crystal; symmetry; method; result
Y4Ni3C5; C2/m, #12; r²SCAN; unit cell volume (24 atoms) 350.4 Å³
Y3GaN; Pm-3m, #221; r²SCAN; "unit cell volume 106.3 Å³; number of formula units Z 1"
CaLaN4; C2, #5; r²SCAN; unit cell volume (Z = 2) 167.3 Å³
W2B; Pnma, #62; GGA-PBE; "unit cell volume 151.4 Å³; number of atoms in the cell 12"
Remeika phase La3Ir4Sn13; -; r²SCAN; unit cell volume (Z = 2) 946.4 Å³
MgCd2Hg2S5; R3m, #160; r²SCAN; unit cell volume (hexagonal axes, 30 atoms) 754.1 Å³
Hf3RuCo2; P-3m1, #164; PET-OMat-S (machine-learned potential); "unit cell volume 195.4 Å³; number of atoms in the cell 12"
CuAu-ordered Ga2AsP; -; PET-OMat-S+D3(BJ) (machine-learned potential); "unit cell volume 86.04 Å³; number of atoms in the cell 4; volume per atom 21.51 Å³"
Pb3CdTe4; Cmmm, #65; PET-MAD-S 1.6 (machine-learned potential); "unit cell volume 533.4 Å³; number of atoms in the cell 16"
LaCu3O4; Pm-3n; HSE12s; "unit cell volume (16 atoms) 188.9 Å³; volume per atom 11.81 Å³"
Sr2CaSnS4; P2/m, #10; r2SCAN+rVV10; "unit cell volume 204.6 Å³; number of formula units Z 1; volume per atom 25.57 Å³"
PbTiCSn; P3m1, #156; GGA-PBEsol; "unit cell volume 84.11 Å³; number of formula units Z 1"
Zn2HgS3; P3m1, #156; MACE-MPA-0 (machine-learned potential); "unit cell volume 267.9 Å³; number of formula units Z 2"
CsKSn2O3; C2, #5; r²SCAN; unit cell volume (Z = 4) 673.0 Å³
TiBr2Cl2; C2, #5; PBE+D3(BJ); "unit cell volume (20 atoms) 540.9 Å³; volume per atom 27.05 Å³"
Co3RuSi8; Pm-3m, #221; LDA; unit cell volume (Z = 1) 153.7 Å³
HfZrSe2Te2; P2/m, #10; PBE+D3(BJ); "unit cell volume 158.9 Å³; number of formula units Z 1"
Ta2VC3; P-3m1; GGA-PBEsol; "unit cell volume 61.76 Å³; number of atoms in the cell 6"
Zn2Si; Fm-3m, #225; HISS; "unit cell volume (12 atoms) 202.9 Å³; volume per atom 16.91 Å³"
TiNiPt6; P4/mmm; r²SCAN; "unit cell volume 117.6 Å³; number of formula units Z 1"
Ge; P6_3/mmc, #194; GGA-PBEsol; unit cell volume (4 atoms) 73.66 Å³
Ge7Sn; P3m1; PET-OMAD-S (machine-learned potential); "unit cell volume 193.8 Å³; number of atoms in the cell 8"
ZrRuN; P4/nmm; SevenNet-l3i5 (machine-learned potential); "unit cell volume 86.86 Å³; number of atoms in the cell 6; volume per atom 14.48 Å³"
CdHgZn2S4; P3m1, #156; GGA-PBEsol; "unit cell volume 175.9 Å³; number of atoms in the cell 8"